Computed values

r²SCAN+rVV10 run on C20H17O2P (Cc) finished: atomic volume = 9.8 Å^3/atom
r²SCAN run on ZnMgSeS (R3m), neutral Zn vacancy defect, Zn-rich conditions finished: total magnetic moment change ΔM = 0.0 μ_B
r²SCAN run on Ni3Zr2Si4 (Cmce) finished: average net Bader charge per Zr atom = 1.50 e, average net Bader charge per Ni atom = -0.70 e, average net Bader charge per Si atom = -0.23 e
r²SCAN shifted to the HSE06 gap run on PdCs2TeO6 (P-3m1) finished: index of refraction at 589 nm for light polarized perpendicular to the c-axis = 1.86, refractive index for 589 nm light polarised parallel to the c-axis = 2.29
r²SCAN run on CuLaCa2Ba (P4/mmm) finished: density of electronic states g(E) within roughly 0.2 eV on either side of the Fermi level = 1.093 states/eV per atom, Drude plasma energy ħω_p averaged over directions = 2.360 eV, free-carrier plasma energy in the ab plane = 2.090 eV, ωp ∥ c = 2.822 eV, direction-averaged ρλ = 25.47 10⁻¹⁶ Ω m², basal-plane ρλ = 31.86 10⁻¹⁶ Ω m²
r²SCAN+rVV10 run on C15H15NO2 (P-1) finished: energy offset between the first and second valence bands = 0.10 eV
r²SCAN run on PdSrTeO6(11-20) surface (P312), terminated by a half-occupied layer of O, with a half-occupied layer of O and O beneath finished: outward relaxation of surface O atoms relative to the slab center = -0.32 Å
r²SCAN+rVV10 run on AsP3 (Pm), calculated at 600 K finished: median speed of the phonons responsible for heat conduction along the hardest heat-flow direction = 1.3 km/s, median lifetime of phonons carrying heat along the worst-conducting direction = 3.0 ps